First-principles data

r²SCAN, against HSE06's band edges run on MgHgZn2S4 (No. 121), interstitial H finished: defect's donor level, below the conduction-band bottom = 0.45 eV, defect's deepest level, from the nearer band edge = 0.45 eV, defect's acceptor level, above the valence-band top = 2.23 eV, formation energy of interstitial H⁺ at the valence-band top = -0.06 eV
r²SCAN, against HSE06's band edges run on SrIn2O4 (No. 62), Co-for-In substitution finished: defect's donor level, below the conduction-band bottom = 1.78 eV, depth of Co's deepest level = 1.68 eV, defect's acceptor level, above the valence-band top = 2.59 eV
r²SCAN+rVV10, against HSE06's band edges run on Sn2TeBr2 (R-3m), interstitial H finished: defect's donor level, below the conduction-band bottom = 1.12 eV, defect's acceptor level, above the valence-band top = 0.45 eV, defect's deepest level, from the nearer band edge = 0.45 eV, formation energy of interstitial H⁺ at the valence-band top = 1.08 eV
r²SCAN, against HSE06's band edges run on KSi2P3 (C2/c), Sb on Si's site finished: defect's donor level, below the conduction-band bottom = 0.27 eV, defect's deepest level, from the nearer band edge = 0.27 eV
r²SCAN, against HSE06's band edges run on Ca3Al3SbSi2O14 (No. 150), interstitial Ag finished: defect's donor level, below the conduction-band bottom = 1.22 eV, defect's acceptor level, above the valence-band top = 4.77 eV, defect's deepest level, from the nearer band edge = 1.26 eV
a hydrogen-like model (on r²SCAN's band mass) run on MgZn7O8 (No. 156), Bi-for-Mg substitution (remark: a hydrogen-like estimate) finished: defect's donor level, below the conduction-band bottom = 0.04 eV
r²SCAN, against HSE06's band edges run on yttrium aluminium monoclinic (Y4Al2O9), Fe-for-Al substitution finished: defect's donor level, below the conduction-band bottom = 4.27 eV, defect's acceptor level, above the valence-band top = 4.10 eV, defect's deepest level, from the nearer band edge = 1.93 eV, peak of the defect's emission = 2.89 eV, defect's classical barrier to capture = 1.73 eV
a hydrogen-like model (on r²SCAN+rVV10's band mass) run on MgCd3S4 (No. 215), In-for-Cd substitution (remark: a hydrogen-like estimate) finished: defect's donor level, below the conduction-band bottom = 0.04 eV, defect's deepest level, from the nearer band edge = 0.04 eV
r²SCAN, against HSE06's band edges run on SiO2 (No. 72), Cr-for-Si substitution finished: defect's donor level, below the conduction-band bottom = 5.56 eV, defect's acceptor level, above the valence-band top = 5.09 eV, defect's deepest level, from the nearer band edge = 2.53 eV, peak of the defect's emission = 3.72 eV, defect's classical barrier to capture = 2.53 eV
r²SCAN, against HSE06's band edges run on Gd2S3-type Y2O3, interstitial H finished: defect's donor level, below the conduction-band bottom = 0.99 eV, defect's acceptor level, above the valence-band top = 3.29 eV, defect's deepest level, from the nearer band edge = 0.99 eV, formation energy of interstitial H⁺ at the valence-band top, from H2 gas = -1.73 eV
r²SCAN, against HSE06's band edges run on SrHgS2 (No. 58), Na-for-Sr substitution finished: defect's donor level, below the conduction-band bottom = 2.78 eV, dopant acceptor level above the valence-band top = 0.76 eV
r²SCAN+rVV10, against HSE06's band edges run on V2O5 (C2/m), Fe on V's site finished: defect's donor level, below the conduction-band bottom = 2.11 eV, defect's acceptor level, above the valence-band top = 2.08 eV, defect's deepest level, from the nearer band edge = 1.05 eV